Simulation summary

With r2SCAN with HSE06 band edges, we obtain for a silicon monovacancy (V_{Si}) in wurtzite SiC a zero phonon line (electron capture at charge +2) of 1.84 eV, a relaxation energy (electron capture at charge +2) of 0.31 eV, a mean phonon energy (electron capture at charge +2) of 90 meV and an emission peak if radiative (electron capture at charge +2) of 1.53 eV.